DFT results

## Pd2AgSb2 in C2/m
r2SCAN results
density of states at the Fermi energy: 0.34 per eV per atom